Simulation summary

La<sub>2</sub>GeTe in R3m | r2SCAN+rVV10 | volume of the conventional unit cell (hexagonal axes): 394.4 Å³ | number of formula units Z: 3 | volume per atom: 32.87 Å³
Fe<sub>4</sub>Se<sub>3</sub>F<sub>5</sub> in Cmcm | PET-OMat-S (machine-learned potential) (remark: not the ground state; doubtful: it relaxed to a cell whose proportions differ from the given one's by over 8%) | volume of the conventional unit cell: 854.0 Å³ | number of formula units Z: 4 | volume per atom: 17.79 Å³
GaPSe<sub>4</sub> in I-4 | PET-OMat-S (machine-learned potential) | volume of the conventional unit cell (12 atoms): 338.5 Å³
OsYb<sub>2</sub>LiO<sub>6</sub> in P2<sub>1</sub>/c | r²SCAN | volume of the conventional unit cell (Z = 2): 222.0 Å³
BeSr<sub>2</sub>Si<sub>2</sub>O<sub>7</sub> in P-42<sub>1</sub>m | r²SCAN | volume of the conventional unit cell (Z = 2): 300.2 Å³ | volume per atom: 12.51 Å³
AlTi<sub>3</sub>B in Pm-3m | PBEsol | volume of the conventional unit cell: 75.75 Å³ | number of atoms in the cell: 5
aluminum nitride (AlN) | revPBE+D3(BJ) | volume of the conventional unit cell (Z = 2): 41.22 Å³
Hf<sub>2</sub>PbBaO<sub>6</sub> in Imm2 | r2SCAN+rVV10 | volume of the conventional unit cell: 286.5 Å³ | number of formula units Z: 2 | volume per atom: 14.33 Å³
CsHSe in P2<sub>1</sub>/m | HSE06 | volume of the conventional unit cell: 211.1 Å³ | number of atoms in the cell: 6 | volume per atom: 35.18 Å³
Ga<sub>3</sub>PBi<sub>2</sub> in P4/mmm | HSE06 | volume of the conventional unit cell: 135.3 Å³ | number of formula units Z: 1
MnNiCa<sub>3</sub>O<sub>6</sub> in R-3c | PBEsol (remark: not the ground state) | volume of the conventional unit cell (hexagonal axes, Z = 6): 740.8 Å³
Ni<sub>2</sub>CeAs<sub>2</sub> in I4/mmm | PBEsol | volume of the conventional unit cell (Z = 2): 160.7 Å³ | volume per atom: 16.07 Å³
MgPt4Ni3Pd in Fmm2 | HSE06 (remark: doubtful) | volume of the conventional unit cell (Z = 4): 510.9 Å³
Sr2Pd3In in R-3m | r²SCAN | volume of the conventional unit cell (hexagonal axes): 396.2 Å³ | number of formula units Z: 3
InLa<sub>2</sub>Te in Pmmm | PBEsol | volume of the conventional unit cell (Z = 1): 132.4 Å³
TlW<sub>3</sub>O<sub>9</sub> in P6mm | PBE | volume of the conventional unit cell (13 atoms): 186.4 Å³ | volume per atom: 14.34 Å³
Zn<sub>4</sub>SbP<sub>3</sub>I<sub>4</sub> in Cm | r2SCAN+D3(BJ) | volume of the conventional unit cell: 681.5 Å³ | number of atoms in the cell: 24 | volume per atom: 28.40 Å³
lead(II) formate (Pb(HCO<sub>2</sub>)<sub>2</sub>) in P2<sub>1</sub>2<sub>1</sub>2<sub>1</sub> | r2SCAN+rVV10 | volume of the conventional unit cell: 410.4 Å³ | number of atoms in the cell: 36
Ca<sub>4</sub>BaTe<sub>5</sub> in C2/m | PBEsol | volume of the conventional unit cell: 664.1 Å³ | number of atoms in the cell: 20
Al<sub>3</sub>Cu<sub>2</sub>Nb in P4/mmm | PBEsol | volume of the conventional unit cell (6 atoms): 84.11 Å³ | volume per atom: 14.02 Å³
Sn<sub>2</sub>S<sub>3</sub>Se in P-1 | rVV10 | volume of the conventional unit cell: 299.7 Å³ | number of atoms in the cell: 12
aluminium tantalate (AlTaO<sub>4</sub>) in Cmc2<sub>1</sub> | PBEsol | volume of the conventional unit cell: 284.8 Å³ | number of atoms in the cell: 24 | volume per atom: 11.87 Å³
Cu<sub>2</sub>Li in P-3m1 | PET-OMat-S (machine-learned potential) | volume of the conventional unit cell: 36.55 Å³ | number of atoms in the cell: 3
ScNaS<sub>2</sub> in R3m | AM05 | volume of the conventional unit cell (hexagonal axes): 241.4 Å³ | number of formula units Z: 3 | volume per atom: 20.12 Å³
Au<sub>8</sub>TiTa in Cmmm | r²SCAN | volume of the conventional unit cell (Z = 2): 347.4 Å³
Be<sub>2</sub>ZnCdTe<sub>4</sub> in Pmn2<sub>1</sub> | r2SCAN+rVV10 | volume of the conventional unit cell (16 atoms): 425.9 Å³ | volume per atom: 26.62 Å³
potassium ferrate(VI) (K<sub>2</sub>FeO<sub>4</sub>) in C2/m | r²SCAN | volume of the conventional unit cell (Z = 4): 461.7 Å³
AlGa<sub>2</sub>PSb<sub>2</sub> in P3m1 | PBEsol | volume of the conventional unit cell (6 atoms): 154.2 Å³
Chevrel-phase PrMo6S8 | r²SCAN | volume of the conventional unit cell (hexagonal axes, 45 atoms): 840.6 Å³
cesium pentafluoroaluminate (Cs<sub>2</sub>AlF<sub>5</sub>) in P4/mmm | r²SCAN | volume of the conventional unit cell (Z = 1): 139.0 Å³ | volume per atom: 17.37 Å³
Mg2Pd2CuZn5 in P4/mbm | r²SCAN | volume of the conventional unit cell: 311.8 Å³ | number of formula units Z: 2 | volume per atom: 15.59 Å³
Sn<sub>2</sub>Au<sub>3</sub>Pd<sub>3</sub> in Pmm2 | PBEsol | volume of the conventional unit cell: 136.3 Å³ | number of formula units Z: 1